Calculated properties

Gd2TaO5 (space group P-1, No. 2) by r2SCAN (remark: the magnetic order is undecided) -> magnetic moment 0.00 μB/formula unit
Hg4In7 (space group P4/mmm, No. 123) by r2SCAN -> total magnetic moment 0.00 μB/formula unit